| Formula | Space group | Method | Result |
|---|---|---|---|
| V4FeRu | P4/mmm | r²SCAN | site moments (Fe) 2.27 μB; site moments (Ru) -0.22 μB |
| U2Ru3Be | R-3m, #166 | r²SCAN | site moments (U) 1.29 μB; site moments (Ru) -0.25 μB |
| HfTiAuIn | P4mm, #99 | r²SCAN | site moments (Hf) -0.04 μB; site moments (Ti) 0.80 μB |
| LaZrSn | P4/nmm, #129 | r²SCAN | site moments (La) -0.19 μB; site moments (Zr) 0.60 μB |
| RbBiCoCl6 | C2, #5 | r2SCAN+U+rVV10 | site moments (Co) 2.69 μB |
| Rb2NaCmF6 | I4/m | r²SCAN | site moments (Cm) 6.34 μB |
| K2TaWO6 | Fm-3m, #225 | r2SCAN+U | site moments (O) 0.00 μB |
| CuMn2Se2S2 | F-43m, #216 | r²SCAN | site moments (Mn) 3.61 μB; site moments (Se) -0.15 μB; site moments (S) -0.07 μB |